DFT results

Q: What does DFT-LDA give for LaCePt2In6 (Amm2) (remark: doubtful: it includes the strain energy of another functional's geometry)?
A: The energy of mixing from LaPtIn3 and CePtIn3 in the I4mm structure is 0.312 meV/atom.